Calculated properties

Formula & Space group & Theory & Volume of the conventional unit cell [Å³] & Number of atoms in the cell \\
\hline
W$_{4}$Ta & No. 139 & PBEsol & 160.1 & 10 \\